DFT-r2SCAN gives SrGe(PO4)2 (C2/m) a ν of the strongest IR band of 959 cm-1, an absolute infrared intensity of the most intense band of 2221 km/mol, a total infrared intensity of 8760 km/mol and a highest polar LO phonon frequency of 1228 cm-1.